Simulation summary

| Formula | Space group | Case | Theory | Frequency below which heat is carried in 100 nm grains (50%) [cm-1] | Frequency below which heat is carried in 100 nm grains (90%) [cm-1] |
|---|---|---|---|---|---|
| erbium(III) sulfide (Er<sub>2</sub>S<sub>3</sub>) | Pnma | temperature: 600 K | r²SCAN | 61 | 128 |
| Al<sub>2</sub>BaGeS<sub>6</sub> | P1 | temperature: 600 K | r²SCAN | 46 | 332 |
| RuTeSe | P213 | at 600 K | r²SCAN | 87 | 176 |
| EuK<sub>3</sub>O<sub>8</sub>P<sub>2</sub> | P2<sub>1</sub>/m | temperature: 300 K | r²SCAN | 54 | 195 |
| Nb<sub>3</sub>O<sub>6</sub>Ti | R-3 | temperature: 600 K | r²SCAN+U | 78 | 196 |
| O<sub>4</sub>ScY | Cm | temperature: 300 K | r²SCAN | 123 | 254 |
| HfO<sub>6</sub>TaV | P4<sub>2</sub>nm | temperature: 300 K | r²SCAN+U | 86 | 243 |
| MnCrSnO6 | P42nm | at 600 K | r²SCAN+U | 113 | 297 |